{"compound": "monoclinic Ca3Hf2Ge", "space_group": "Pm, #6", "method": "r2SCAN", "conventional cell volume (Z = 12) [Å³]": 2169}
{"compound": "cubic Fe3Ga", "space_group": "Pm-3n, #223", "method": "r2SCAN", "conventional cell volume (8 atoms) [Å³]": 98.64}
{"compound": "tetragonal Pt2Ni2Cu3Ru", "space_group": "I4mm, #107", "method": "PBEsol", "conventional cell volume (16 atoms) [Å³]": 197.9, "volume per atom [Å³]": 12.37}
{"compound": "tetragonal HfZrGe2O8", "space_group": "I-4, #82", "method": "r2SCAN", "conventional cell volume [Å³]": 249.7, "number of atoms in the cell": 24}
{"compound": "orthorhombic CoPtNi", "space_group": "Imm2, #44", "method": "PET-OMat-S (machine-learned potential)", "conventional cell volume (6 atoms) [Å³]": 75.41, "volume per atom [Å³]": 12.57}
{"compound": "orthorhombic CsAs2S3", "space_group": "Pmmn, #59", "method": "r2SCAN", "conventional cell volume [Å³]": 792.7, "number of atoms in the cell": 24}
{"compound": "monoclinic PdCu5Sn2", "space_group": "Pm, #6", "method": "PBEsol", "conventional cell volume (8 atoms) [Å³]": 113.6}
{"compound": "orthorhombic Mg2ZnSTe2", "space_group": "Imm2, #44", "method": "PET-OMat-S (machine-learned potential)", "conventional cell volume [Å³]": 347.1, "number of formula units Z": 2, "volume per atom [Å³]": 28.93}
{"compound": "rhombohedral CuAsF4", "space_group": "R-3m, #166", "method": "LDA", "conventional cell volume (hexagonal axes, 18 atoms) [Å³]": 207.2}
{"compound": "CuNbSe3", "space_group": "R-3", "method": "PBEsol", "conventional cell volume (hexagonal axes, 30 atoms) [Å³]": 590.9}
{"compound": "tetragonal CsMg4Bi3", "space_group": "P4/mmm, #123", "method": "PBE", "conventional cell volume [Å³]": 277.4, "number of formula units Z": 1}
{"compound": "trigonal Cd7HgS6Se2", "space_group": "P3m1, #156", "method": "Stillinger-Weber (force field)", "conventional cell volume [Å³]": 409.2, "number of formula units Z": 1}